First-principles data

With r²SCAN and r²SCAN+rVV10, we obtain for BaSrMgAs2 in No. 36 (remark: signs depend on the cell's orientation) an EO coefficient r33 of 3.27 pm/V, an EO coefficient r42 of -1.70 pm/V, an EO coefficient r23 of -1.57 pm/V, an EO coefficient r13 of -1.39 pm/V and an EO coefficient r51 of -0.71 pm/V. Calculations on strontium on the indium site (Sr(In)) in bixbyite In2O3 in No. 206 (site 8a at 0 0 0, in the growth that favours it most) with r²SCAN with HSE06 band edges yield a formation energy at the VBM for charge state 0 of 2.72 eV and a formation energy at the VBM for charge state -1 of 3.64 eV.